DFT results

GaHgInSe4 (space group I-4, tetragonal), (102) face | r²SCAN+rVV10 | surface formation energy: 0.55 J/m2
hexalithium uranate (space group R-3m, rhombohedral), (10-11) face, 10.3 Å thick film | PBEsol | surface formation energy: 0.47 J/m2